Computed values

BIr3Sc3Si2 in P-62m, #189 by r2SCAN -> volume of the unit cell 132.1 Å³, number of formula units Z 1, volume per atom 14.68 Å³
Sb3Te3Y10 in P-62m, #189 by r2SCAN+rVV10 -> volume of the unit cell (Z = 1) 434.1 Å³
Zr2CCl2 in P-3m1 by r2SCAN -> volume of the unit cell 95.20 Å³, number of atoms in the cell 5
cobalt metastannate in R-3, #148 by SevenNet-0 (machine-learned potential) -> volume of the unit cell (hexagonal axes, 30 atoms) 353.8 Å³